Q: What does DFT-HSE06 give for N on O's site next to interstitial F in monoclinic ZrO2 (P21/c) (remark: N_O–F_i(+6) can rearrange into a lower defect; the host may rearrange around N_O–F_i(+6); N_O–F_i(+6) may not be converged; N_O–F_i can rearrange into a lower defect)?
A: The net magnetic moment of the defect with charge +6 is 0 Bohr magnetons.

Q: What does DFT-HSE06 give for the Hᵢ–Hᵢ center in hexagonal gallium nitride?
A: The net magnetic moment of the defect with charge +2 is 0 Bohr magnetons and the net magnetic moment of the defect with charge 0 is 0 Bohr magnetons.